DFT results

Formula, System, Functional, r²SCAN+U-based G₀W₀ fundamental band gap [eV], Spin-conserving Eg^dir (G0W0/r²SCAN+U) [eV], "CBM exchange splitting (G0W0, r²SCAN+U starting point) [eV]", VBM spin splitting from G0W0 with an r2SCAN+U starting point [eV]
ferberite (iron(II) tungstate), start: r²SCAN+U, G0W0@r²SCAN+U, 1.66, 1.69, 0.00, 0.00